[r²SCAN] WVRbO₆ [P312]: formation energy per atom = -2.4 eV per atom
[r²SCAN] Zn9Ge8Ta2O30 [R3]: formation energy per atom = -1.9 eV per atom